DFT results

With r²SCAN, we obtain for melilite-type ZnSr₂Si₂O₇ a powder d of 0.13 pm/V, a largest d with pump and harmonic polarised alike of 0.18 pm/V and a Miller ratio of 0.021 pm/V.